Q: What does DFT-LDA give for Co₃Pd₅ (#123)?
A: The total magnetization is 7.33 μB per formula unit.

Q: What does r²SCAN+rVV10 give for Cs₂TiS₄ (#63)?
A: The net moment is 0.00 μB/formula unit.

Q: What does r²SCAN+rVV10 give for CsCrP₂Se₆S (#5)?
A: The magnetic moment is 0.00 μB per formula unit.

Task: estimate the r²SCAN+rVV10 result for Ga₂GeS (#122).
Answer: total magnetic moment 0.00 μB/formula unit